HSE06+MBD (on r2SCAN+rVV10's structures, with its gain from restacking) gives B3AsSe2 (R3m, no. 160) (scheme: MBD, parts: layers) an exfoliation energy in HSE06+MBD of 16.2 meV/Å².